First-principles data

According to r2SCAN+U, CoPdRh$_2$O$_6$ in Cmmm has a unscreened plasma energy of free electrons of 1.70 eV, a least unscreened plasma energy over polarisations of 1.26 eV, a lowest plasmon of 9.57 eV, a sunlight absorbed by an opaque piece of 69 %, a daylight through a 10 nm film of 59 % and a width of hyperbolic range of 0.00 eV.
At the r²SCAN level, LaNiGa$_{11}$ in C2/m shows a unscreened plasma energy of free electrons of 5.47 eV, a least unscreened plasma energy over polarisations of 4.94 eV, a lowest plasmon of 13.76 eV, a plasmonic quality −ε1/ε2 at 633 nm of 0.71, a sunlight absorbed by an opaque piece of 23 % and a daylight through a 10 nm film of 11 %.
According to r²SCAN, ScZr$_5$Ir$_6$ in C2/m has a unscreened plasma energy of free electrons of 4.59 eV, a least unscreened plasma energy over polarisations of 3.98 eV, a lowest plasmon of 13.41 eV, a plasmonic quality −ε1/ε2 at 633 nm of 0.09, a sunlight absorbed by an opaque piece of 41 % and a daylight through a 10 nm film of 23 %.
According to r²SCAN, La$_2$RuCu in Fm$\bar{3}$m has a unscreened plasma energy of free electrons of 4.68 eV, a lowest plasmon of 11.07 eV, a plasmonic quality −ε1/ε2 at 633 nm of 0.02, a sunlight absorbed by an opaque piece of 41 %, a daylight through a 10 nm film of 21 % and a mean interband ε2 from 800 to 2500 nm of 31.
At the r²SCAN level, Mg$_6$PdAg$_2$ in P$\bar{3}$m1 shows a unscreened plasma energy of free electrons of 7.34 eV, a least unscreened plasma energy over polarisations of 6.99 eV, a lowest plasmon of 9.89 eV, a plasmonic quality −ε1/ε2 at 633 nm of 0.93, a sunlight absorbed by an opaque piece of 21 % and a daylight through a 10 nm film of 22 %.
According to r²SCAN, TiCoPtIn in F$\bar{4}$3m has a unscreened plasma energy of free electrons of 2.02 eV, a lowest plasmon of 13.84 eV, an interband onset of 0.74 eV, a sunlight absorbed by an opaque piece of 49 %, a daylight through a 10 nm film of 19 % and a mean interband ε2 from 800 to 2500 nm of 15.
At the r²SCAN level, LaPtZnGe$_2$ in I$\bar{4}$m2 shows a unscreened plasma energy of free electrons of 4.17 eV, a least unscreened plasma energy over polarisations of 3.67 eV, a lowest plasmon of 15.07 eV, an interband onset of 0.34 eV, a sunlight absorbed by an opaque piece of 46 % and a daylight through a 10 nm film of 25 %.
At the r²SCAN level, LaRh$_4$Sn in F$\bar{4}$3m shows a unscreened plasma energy of free electrons of 3.35 eV, a lowest plasmon of 10.37 eV, a plasmonic quality −ε1/ε2 at 633 nm of 0.66, a sunlight absorbed by an opaque piece of 34 %, a daylight through a 10 nm film of 20 % and a mean interband ε2 from 800 to 2500 nm of 58.
At the r²SCAN level, La$_4$Ni$_2$GaGe$_4$ in C2/m shows a unscreened plasma energy of free electrons of 2.26 eV, a least unscreened plasma energy over polarisations of 1.86 eV, a lowest plasmon of 13.81 eV, a sunlight absorbed by an opaque piece of 46 %, a daylight through a 10 nm film of 25 % and a width of hyperbolic range of 0.00 eV.
At the r²SCAN level, Hf3Ni2Si3 in Cmcm shows a unscreened plasma energy of free electrons of 3.35 eV, a least unscreened plasma energy over polarisations of 2.74 eV, a lowest plasmon of 19.64 eV, a sunlight absorbed by an opaque piece of 49 %, a daylight through a 10 nm film of 26 % and a width of hyperbolic range of 0.00 eV.
According to r2SCAN+rVV10, C$_{24}$H$_{24}$F$_6$PS$_{16}$ in P$\bar{1}$ has a unscreened plasma energy of free electrons of 0.84 eV, a least unscreened plasma energy over polarisations of 0.01 eV, a lowest plasmon of 0.59 eV, an interband onset of 1.01 eV, a width of clear window above plasmon of 0.42 eV and a sunlight absorbed by an opaque piece of 87 %.
At the r²SCAN level, Rh$_4$AuZn$_5$ in P4/mmm shows a unscreened plasma energy of free electrons of 5.80 eV, a least unscreened plasma energy over polarisations of 4.96 eV, a lowest plasmon of 17.76 eV, a plasmonic quality −ε1/ε2 at 633 nm of 0.23, a sunlight absorbed by an opaque piece of 36 % and a daylight through a 10 nm film of 26 %.
At the r²SCAN level, HfNb$_4$Ir$_5$ in P4/mmm shows a unscreened plasma energy of free electrons of 6.95 eV, a least unscreened plasma energy over polarisations of 6.47 eV, a lowest plasmon of 13.27 eV, a sunlight absorbed by an opaque piece of 38 %, a daylight through a 10 nm film of 14 % and a width of hyperbolic range of 0.00 eV.
At the r²SCAN level, ZrCu$_3$Ge$_2$ in C2/m shows a unscreened plasma energy of free electrons of 3.77 eV, a least unscreened plasma energy over polarisations of 3.40 eV, a lowest plasmon of 16.80 eV, a sunlight absorbed by an opaque piece of 44 %, a daylight through a 10 nm film of 22 % and a width of hyperbolic range of 0.00 eV.
At the r²SCAN level, Sr$_2$LaZn$_6$ in P6/mmm shows a unscreened plasma energy of free electrons of 4.32 eV, a least unscreened plasma energy over polarisations of 4.04 eV, a lowest plasmon of 11.09 eV, a plasmonic quality −ε1/ε2 at 633 nm of 1.3, a sunlight absorbed by an opaque piece of 29 % and a daylight through a 10 nm film of 46 %.
At the r²SCAN level, Y6Rh5Au in Cmmm shows a unscreened plasma energy of free electrons of 4.67 eV, a least unscreened plasma energy over polarisations of 4.32 eV, a lowest plasmon of 11.28 eV, a plasmonic quality −ε1/ε2 at 633 nm of 0.56, a sunlight absorbed by an opaque piece of 39 % and a daylight through a 10 nm film of 46 %.
At the r²SCAN level, LaCuGa in C2/m shows a unscreened plasma energy of free electrons of 3.37 eV, a least unscreened plasma energy over polarisations of 2.89 eV, a lowest plasmon of 12.48 eV, a sunlight absorbed by an opaque piece of 44 %, a daylight through a 10 nm film of 23 % and a width of hyperbolic range of 0.00 eV.
At the r²SCAN level, ThIr$_2$Si$_2$ in P4/nmm shows a unscreened plasma energy of free electrons of 3.60 eV, a least unscreened plasma energy over polarisations of 1.80 eV, a lowest plasmon of 17.74 eV, a sunlight absorbed by an opaque piece of 50 %, a daylight through a 10 nm film of 30 % and a width of hyperbolic range of 0.00 eV.
At the r2SCAN+rVV10 level, ZrTe$_3$ in P2$_1$/m shows a unscreened plasma energy of free electrons of 3.33 eV, a least unscreened plasma energy over polarisations of 0.74 eV, a lowest plasmon of 17.29 eV, a sunlight absorbed by an opaque piece of 57 %, a daylight through a 10 nm film of 47 % and a width of hyperbolic range of 0.26 eV.
At the r²SCAN level, Hf$_2$IrPt in Cmcm shows a unscreened plasma energy of free electrons of 4.01 eV, a least unscreened plasma energy over polarisations of 1.93 eV, a lowest plasmon of 14.57 eV, a sunlight absorbed by an opaque piece of 46 %, a daylight through a 10 nm film of 25 % and a width of hyperbolic range of 0.00 eV.
At the r²SCAN level, Y2Pd21Si6 in Fm-3m shows a unscreened plasma energy of free electrons of 2.90 eV, a lowest plasmon of 15.39 eV, a plasmonic quality −ε1/ε2 at 633 nm of 0.27, a sunlight absorbed by an opaque piece of 42 %, a daylight through a 10 nm film of 28 % and a mean interband ε2 from 800 to 2500 nm of 33.
According to r²SCAN, CrNi$_6$Al in P4/mmm has a unscreened plasma energy of free electrons of 3.27 eV, a least unscreened plasma energy over polarisations of 2.78 eV, a lowest plasmon of 12.76 eV, a plasmonic quality −ε1/ε2 at 633 nm of 0.37, a sunlight absorbed by an opaque piece of 33 % and a daylight through a 10 nm film of 15 %.
According to r²SCAN, Sc$_4$NbRh$_5$ in P4/mmm has a unscreened plasma energy of free electrons of 4.32 eV, a least unscreened plasma energy over polarisations of 3.89 eV, a lowest plasmon of 10.97 eV, a plasmonic quality −ε1/ε2 at 633 nm of 0.43, a sunlight absorbed by an opaque piece of 40 % and a daylight through a 10 nm film of 38 %.
According to r²SCAN, HfNi$_{15}$Si$_4$ in P4/mmm has a unscreened plasma energy of free electrons of 1.82 eV, a least unscreened plasma energy over polarisations of 1.29 eV, a lowest plasmon of 19.29 eV, a plasmonic quality −ε1/ε2 at 633 nm of 0.31, a sunlight absorbed by an opaque piece of 37 % and a daylight through a 10 nm film of 18 %.
At the r²SCAN level, ScNi$_6$Si$_6$ in P6/mmm shows a unscreened plasma energy of free electrons of 3.31 eV, a least unscreened plasma energy over polarisations of 2.84 eV, a lowest plasmon of 20.04 eV, a sunlight absorbed by an opaque piece of 47 %, a daylight through a 10 nm film of 27 % and a width of hyperbolic range of 0.00 eV.
At the r²SCAN level, YPtGa$_2$ in Cmcm shows a unscreened plasma energy of free electrons of 4.36 eV, a least unscreened plasma energy over polarisations of 3.85 eV, a lowest plasmon of 14.32 eV, a sunlight absorbed by an opaque piece of 45 %, a daylight through a 10 nm film of 24 % and a width of hyperbolic range of 0.00 eV.
At the r²SCAN level, Ag$_6$S$_2$F in C2/m shows a unscreened plasma energy of free electrons of 2.19 eV, a least unscreened plasma energy over polarisations of 0.95 eV, a sunlight absorbed by an opaque piece of 67 %, a daylight through a 10 nm film of 45 %, a width of hyperbolic range of 0.38 eV and a mean interband ε2 from 800 to 2500 nm of 4.1.
According to r²SCAN, PtAu$_2$In$_6$ in Immm has a unscreened plasma energy of free electrons of 7.35 eV, a least unscreened plasma energy over polarisations of 7.18 eV, a lowest plasmon of 10.85 eV, a plasmonic quality −ε1/ε2 at 633 nm of 0.34, a sunlight absorbed by an opaque piece of 26 % and a daylight through a 10 nm film of 22 %.
At the r²SCAN level, La$_3$Pd$_2$ZnIn$_3$ in P$\bar{6}$2m shows a unscreened plasma energy of free electrons of 2.76 eV, a least unscreened plasma energy over polarisations of 2.18 eV, a lowest plasmon of 11.95 eV, a plasmonic quality −ε1/ε2 at 633 nm of 0.20, a sunlight absorbed by an opaque piece of 42 % and a daylight through a 10 nm film of 24 %.
According to r²SCAN, TiNiPtIn in F$\bar{4}$3m has a unscreened plasma energy of free electrons of 3.93 eV, a lowest plasmon of 13.60 eV, a sunlight absorbed by an opaque piece of 47 %, a daylight through a 10 nm film of 24 % and a mean interband ε2 from 800 to 2500 nm of 29.
According to r²SCAN, beta′-AgCd has a unscreened plasma energy of free electrons of 9.31 eV, a lowest plasmon of 6.94 eV, a plasmonic quality −ε1/ε2 at 633 nm of 0.64, a sunlight absorbed by an opaque piece of 18 %, a daylight through a 10 nm film of 30 % and a mean interband ε2 from 800 to 2500 nm of 0.25.
According to r²SCAN, YPt$_8$ in I4/mmm has a unscreened plasma energy of free electrons of 5.59 eV, a least unscreened plasma energy over polarisations of 5.53 eV, a lowest plasmon of 23.81 eV, a plasmonic quality −ε1/ε2 at 633 nm of 0.64, a sunlight absorbed by an opaque piece of 30 % and a daylight through a 10 nm film of 25 %.